Calculations on sinoite (Si2ON2) with revPBE yield a unit cell volume of 246.8 Å³, a number of formula units Z of 4 and a volume per atom of 12.34 Å³.
With PBEsol, we obtain for CoCuLuBaO5 (P4mm, tetragonal) (remark: doubtful) a volume of the conventional unit cell (9 atoms) of 105.5 Å³.
Calculations on Ni2TlS2 (I4/mmm) with PBEsol yield a unit cell volume of 173.4 Å³ and a number of atoms in the cell of 10.
With PBEsol, we obtain for the Y-Ir-Sn compound Y3Ir3Sn (Cmcm, orthorhombic) a unit cell volume (28 atoms) of 590.0 Å³.
With PET-MAD-S 1.6 (machine-learned potential), we obtain for the francium yttrium telluride FrYTe2 (P63/mmc, hexagonal) a unit cell volume of 323.8 Å³ and a number of atoms in the cell of 8.
Calculations on Cd3Zn2Al (Cmmm) with PBEsol yield a cell volume (12 atoms) of 224.4 Å³ and a volume per atom of 18.70 Å³.
Calculations on PbCsCO3F (P-6m2, hexagonal) with LDA yield a volume of the conventional unit cell (7 atoms) of 117.0 Å³.
With RPBE, we obtain for TlPbI3 (Cmcm) a conventional cell volume of 983.2 Å³ and a number of formula units Z of 4.
With r2SCAN+rVV10, we obtain for the potassium niobium fluoride K2NbF6 (P-3m1, trigonal) a volume of the conventional unit cell (9 atoms) of 132.8 Å³ and a volume per atom of 14.75 Å³.
With r²SCAN, we obtain for the V-Mn-Co compound V4Mn3Co (Pmmm, orthorhombic) a unit cell volume (8 atoms) of 101.2 Å³.
Calculations on CeFe4As12 (Im-3) with r²SCAN yield a unit-cell volume (34 atoms) of 565.1 Å³.
With MACE-MPA-0+D3(BJ) (machine-learned potential), we obtain for the cadmium aluminum tin oxide CdAl2SnO6 (P-3m1, trigonal) a unit cell volume of 116.5 Å³ and a number of atoms in the cell of 10.
Calculations on the rubidium potassium dysprosium sulfide RbKDy2S4 (C2/m, monoclinic) with PBE yield a volume of the unit cell of 433.5 Å³, a number of formula units Z of 2 and a volume per atom of 27.09 Å³.
With HSE06, we obtain for CoCuO4 (Cmmm) a cell volume of 110.0 Å³, a number of atoms in the cell of 12 and a volume per atom of 9.169 Å³.
With r²SCAN, we obtain for the La-Zn compound La8Zn (I4/mmm, tetragonal) a volume of the conventional unit cell (18 atoms) of 607.8 Å³.
With HISS, we obtain for HgNa2SiSe4 (I-42m, tetragonal) a cell volume (16 atoms) of 386.1 Å³ and a volume per atom of 24.13 Å³.
With r²SCAN, we obtain for Ti2Ni2InSb (R3m) a unit-cell volume (hexagonal axes) of 621.0 Å³ and a number of atoms in the cell of 36.
Calculations on Hf2Zr6ON (Fm-3m) with SevenNet-0 (machine-learned potential) yield a volume of the conventional unit cell of 752.1 Å³ and a number of formula units Z of 4.
Calculations on the Ni-Au compound Ni5Au3 (Cmmm, orthorhombic) with SevenNet-0 (machine-learned potential) yield a unit cell volume (Z = 2) of 217.4 Å³ and a volume per atom of 13.59 Å³.
Calculations on SnPbSSe (P4/mmm, tetragonal) with LAK yield a conventional cell volume of 116.1 Å³ and a number of atoms in the cell of 4.
Calculations on Pd3CuGa2 (P4/mmm) with r²SCAN yield a unit cell volume of 84.09 Å³ and a number of formula units Z of 1.
Calculations on the cesium copper cadmium telluride CsCuCdTe2 (I-4m2, tetragonal) with r²SCAN yield a unit cell volume of 325.3 Å³ and a number of atoms in the cell of 10.
Calculations on the copper magnesium aluminum oxide CuMg30AlO32 (P4/mmm, tetragonal) with r²SCAN yield a volume of the conventional unit cell (Z = 1) of 594.6 Å³.
Calculations on hcp Ta (P63/mmc, hexagonal) with LDA yield a unit cell volume (2 atoms) of 35.23 Å³.